Simulation summary

## C₁₉H₁₈N₂ in P1̄, no. 2
r2SCAN+rVV10 results
electron mass (at 11° from [11−1]): 9.6 m_e
electron mass (at 24° from the normal to the bc plane): 46 m_e

## BaC₂S₂O₆F₆ in C2/c, no. 15
r2SCAN+rVV10 results
electron mass (along b): 2.0 m_e
electron mass (at 6° from the normal to the ab plane): 2.2 m_e
electron mass (at 6° from a): 5.8 m_e

## TiPO4 in Pnma
r2SCAN+U results
electron mass (along a): 2.0 m_e
electron mass (along c): 15 m_e
electron mass (along b): 16 m_e

## BaCo(SeO₃)₂ in C2/c, no. 15
r2SCAN+U results
electron mass (along a): 4.6 m_e
electron mass (along b): 6.5 m_e

## Na₂NpTaN₄ in P2/m, no. 10
DFT-r2SCAN results
electron mass (at 14° from a): 0.94 m_e
electron mass (along b): 1.5 m_e
electron mass (at 14° from the normal to the ab plane): 4.3 m_e

## yavapaiite-type SrGe(PO₄)₂ in C2/m, no. 12
DFT-r2SCAN results
electron mass (along b): 0.47 m_e
electron mass (at 32° from c): 0.78 m_e
electron mass (at 32° from the normal to the bc plane): 0.90 m_e

## K2ZrW3O12 in R-3m
DFT-r2SCAN results
electron mass (in the ab plane): 1.1 m_e

## Rb₆BrCl₅ in C2/m, no. 12
r2SCAN+rVV10 results
electron mass (at 13° from the normal to the ab plane): 0.43 m_e
electron mass (across that direction): 0.42 m_e